{"compound": "GdCrO3", "space_group": "Pnma", "system": "(121) surface", "method": "r²SCAN+U+rVV10", "surface electron affinity (semilocal DFT) [eV]": 2.82, "surface semilocal ionization energy [eV]": 5.78}